{"compound": "CoSn2 (cobalt distannide)", "space_group": "Cmce", "method": "r2SCAN", "Fermi-level density of states g(E_F) in the presence of SOC [per eV per atom]": 0.34}
{"compound": "Ac4PtSe3", "space_group": "Cmmm", "method": "r2SCAN+rVV10", "Fermi-level density of states g(E_F) in the presence of SOC [per eV per atom]": 0.63}
{"compound": "Mg2TiSn", "space_group": "P4/mmm", "method": "r2SCAN", "Fermi-level density of states g(E_F) in the presence of SOC [per eV per atom]": 0.27}
{"compound": "CuPtSbS2", "space_group": "Cmc21", "method": "r2SCAN", "Fermi-level density of states g(E_F) in the presence of SOC [per eV per atom]": 0.06}